According to r²SCAN, La3AuO6 [P2/m] (at 300 K) has a volumetric heat capacity at constant volume of 2.23 MJ/(m³ K) and a size of cubic forces relative to harmonic forces in per cent for classical thermal motion of 15.

According to r2SCAN+U, CdCrF₆ [R3̄, #148] (300 K) has a volumetric heat capacity at constant volume of 2.59 MJ/(m³ K).

According to r²SCAN, gadolinium bromotungstate [P1̄, #2] (300 K) has a volumetric heat capacity at constant volume of 1.81 MJ/(m³ K).

At the r²SCAN level, LiAlB₂O₅ [C2/c, #15] (300 K) shows a volumetric heat capacity at constant volume of 2.14 MJ/(m³ K).

According to r2SCAN+U, Cu₂CoF₆ [Cc, #9] (300 K) has a volumetric heat capacity at constant volume of 3.00 MJ/(m³ K).

At the r²SCAN level, Bi2Cu5B4O14 [P-1] (at 300 K) shows a volumetric heat capacity at constant volume of 2.36 MJ/(m³ K).